Computed values

PBEsol run on SrCuGe2 in Cmcm finished: heat of formation = -0.46 eV/atom